Simulation summary

* BiMnRbCl6 (#149): r²SCAN (remark: another spin order may be lower) total magnetic moment per formula unit 5.00 μB
* CdPd2Fe (#123): r²SCAN total magnetic moment per formula unit 0.00 μB
* CdBi2S4 (#166): r²SCAN+D4 total magnetic moment per formula unit 0.00 μB
* CsLiCl2 (C2/c): PBE total magnetic moment per formula unit 0.00 μB
* AlNaSiO4 (#4): r²SCAN+rVV10 total magnetic moment per formula unit 0.00 μB
* NbZrLi4Te2O12 (#1): r²SCAN total magnetic moment per formula unit 0.00 μB
* orthorhombic MnPrO3: r²SCAN+U (remark: 4f moments left out) total magnetic moment per formula unit 4.0 μB
* PtSr2 (#140): r²SCAN total magnetic moment per formula unit 0.00 μB